ordered Hf0.75Zr0.25Nb2 (R3m, rhombohedral) | r²SCAN | cell volume V (hexagonal axes): 716.0 Å³ | number of atoms in the cell: 36 | volume per atom: 19.89 Å³
HfAgCuIn (F-43m) | r²SCAN | cell volume V: 281.2 Å³ | number of formula units Z: 4 | volume per atom: 17.58 Å³
Ba2Pt (Fm-3m, cubic) | r²SCAN | cell volume V: 449.5 Å³ | number of formula units Z: 4 | volume per atom: 37.46 Å³
Ac2O2(SO4) (C2/c) | r²SCAN | cell volume V (36 atoms): 542.2 Å³
RbRuO4 (I41/a) | r²SCAN | cell volume V (Z = 4): 448.6 Å³ | volume per atom: 18.69 Å³
Tb2Sc2SnSiO (C2/m, monoclinic) | r²SCAN | cell volume V: 584.1 Å³ | number of atoms in the cell: 28
RuRhNi (I4mm, tetragonal) | PET-OMat-S (machine-learned potential) | cell volume V: 77.71 Å³ | number of formula units Z: 2
FeMo2O4 (I4_1/amd, tetragonal) | r2SCAN+U | cell volume V (28 atoms): 341.0 Å³
BaZnAm2O5 (I4/mcm) | r²SCAN | cell volume V: 522.4 Å³ | number of formula units Z: 4
1T-NbS2 | rev-vdW-DF2 | cell volume V (3 atoms): 56.73 Å³
LaAu4Ag2 (I4/mmm, tetragonal) | HSE | cell volume V: 285.7 Å³ | number of formula units Z: 2
SrY3Fe4O12 (Pm) | r2SCAN+U | cell volume V: 227.4 Å³ | number of atoms in the cell: 20 | volume per atom: 11.37 Å³